CuPN2(110) (I-42d)/argon(111) (Fm-3m) interface / r²SCAN+rVV10 / work of separation (WoS) 0.17 J m⁻² / shortest interatomic distance across the interface 3.34 Å / interface dipole 0.24 eV
platinum(111) coating on Mg-terminated potassium magnesium fluoride (001) / r²SCAN+rVV10 (remark: this method failed a lab check: a work of adhesion's change between two substrates) / interfacial cleavage energy 0.58 J m⁻² / min(W_sep, 2γ_metal) 0.58 J m⁻² / equilibrium wetting angle θ_eq 137 degrees
I4/mcm Ta5Si3(211) on Im-3m W(110) / r²SCAN+rVV10 / work of separation (WoS) 5.13 J m⁻² / shortest interatomic distance across the interface 2.40 Å / ΔΦ (film relative to the substrate) -0.483 eV
cadmium(0001) coating on magnesium silicon nitride (100) / r²SCAN+rVV10 (remark: this method failed its lab check) / interfacial cleavage energy 1.16 J m⁻² / min(W_sep, 2γ_metal) 0.92 J m⁻² / equilibrium wetting angle θ_eq 0 degrees
lutetium oxide (100) (Ia-3)/SrGd2O4(001) (Pnma) interface / r²SCAN+rVV10 / work of separation (WoS) 1.84 J m⁻² / shortest interatomic distance across the interface 2.05 Å / interface dipole -0.51 eV
R-3m Bi4Se3(0001) on Pm-3m LaSn3(111) / r²SCAN+rVV10 / work of separation (WoS) 0.675 J m⁻² / shortest interatomic distance across the interface 2.86 Å / ΔΦ (film relative to the substrate) 1.65 eV
rubidium chloride (110) (Fm-3m)/copper aluminum disulfide (110) (I-42d) interface / r²SCAN+rVV10 / work of separation (WoS) 0.47 J m⁻² / shortest interatomic distance across the interface 2.20 Å / interface dipole -1.56 eV
PdCoO2(01-12) (R-3m)/molybdenum trioxide (100) (Pnma) interface / r²SCAN+rVV10 (remark: this method failed a lab check: work of separation) / work of separation (WoS) 0.66 J m⁻²
tetrapalladium sulfide (100) (P-42_1c)/NbIr3(110) (Pm-3m) interface / r²SCAN+rVV10 / work of separation (WoS) 4.45 J m⁻² / shortest interatomic distance across the interface 2.54 Å / ΔΦ (film relative to the substrate) 0.93 eV
sodium tetrafluoroaluminate (010) (Cmcm)/indium monoselenide (0001) (P-6m2) interface / r²SCAN+rVV10 / work of separation (WoS) 0.235 J m⁻² / shortest interatomic distance across the interface 3.05 Å / interface dipole -0.381 eV
strontium(111) coating on potassium chloride (001) / r²SCAN+rVV10 (remark: this method failed a lab check: a work of adhesion's change between two substrates) / interfacial cleavage energy 0.200 J m⁻² / min(W_sep, 2γ_metal) 0.198 J m⁻² / equilibrium wetting angle θ_eq 123 degrees
Zr3AlN(001) (Cmcm)/magnesium cyanamide (01-12) (R-3m) interface / r²SCAN+rVV10 (remark: this method failed a lab check: work of separation) / work of separation (WoS) 1.14 J m⁻²
platinum ditelluride (0001) (P-3m1)/aluminum fluoride (01-12) (R-3c) interface / r²SCAN+rVV10 (remark: this method failed a lab check: work of separation) / work of separation (WoS) 0.24 J m⁻²
P63/mmc BN(0001) on R-3 ZnTiO3(0001), fit 3 / r²SCAN+rVV10 / work of separation (WoS) 0.533 J m⁻² / shortest interatomic distance across the interface 2.21 Å / interface dipole -0.791 eV
RuAl(110) on TiC(001) (rock salt structure) / r²SCAN+rVV10 / interfacial cleavage energy 3.36 J m⁻² / min(W_sep, 2γ_metal) 3.36 J m⁻² / equilibrium wetting angle θ_eq 76 degrees / interface distance d_int 1.65 Å
I-42d ZnSnP2(110) on R-3m Ba3V2O8(01-12) / r²SCAN+rVV10 / work of separation (WoS) 0.92 J m⁻² / shortest interatomic distance across the interface 2.12 Å / interface dipole 1.96 eV
Pd3Te2(010) (Cmcm)/copper(100) (Fm-3m) interface / r²SCAN+rVV10 / work of separation (WoS) 2.33 J m⁻² / shortest interatomic distance across the interface 2.40 Å / ΔΦ (film relative to the substrate) 0.303 eV
Fm-3m ThN(110) on P213 CoSi(110), fit 4 / r²SCAN+rVV10 / work of separation (WoS) 2.46 J m⁻² / shortest interatomic distance across the interface 1.81 Å / ΔΦ (film relative to the substrate) -2.11 eV
Fm-3m PbSe(110) on Fd-3m Lu2Sn2O7(110) / r²SCAN+rVV10 / work of separation (WoS) 0.581 J m⁻² / shortest interatomic distance across the interface 2.35 Å / interface dipole -0.0357 eV
gold(111) (Fm-3m)/sodium yttrium sulfide (0001) (R-3m) interface / r²SCAN+rVV10 (remark: this method failed a lab check: work of separation) / work of separation (WoS) 0.503 J m⁻²
gadolinium oxide (110) (Ia-3)/copper aluminum disulfide (110) (I-42d) interface / r²SCAN+rVV10 / work of separation (WoS) 1.83 J m⁻² / shortest interatomic distance across the interface 1.76 Å / interface dipole -3.41 eV
Pt3Sn(111) coating on lithium chloride (110) / r²SCAN+rVV10 (remark: this method failed a lab check: a work of adhesion's change between two substrates) / interfacial cleavage energy 0.56 J m⁻² / min(W_sep, 2γ_metal) 0.56 J m⁻² / equilibrium wetting angle θ_eq 132 degrees
LaNi2(100) (Fd-3m)/diiron boride (001) (I4/mcm) interface / r²SCAN+rVV10 / work of separation (WoS) 3.84 J m⁻² / shortest interatomic distance across the interface 2.00 Å / ΔΦ (film relative to the substrate) -2.01 eV
Hf3AlN(021) (Cmcm)/barium trisulfide (100) (P-42_1m) interface, coincidence cell 2 / r²SCAN+rVV10 (remark: this method failed a lab check: work of separation) / work of separation (WoS) 3.73 J m⁻²